We ran DFT-r2SCAN on Sc₂Zr₃Sb₃ (space group #193) and found that its net magnetisation is 0.00 μB per formula unit.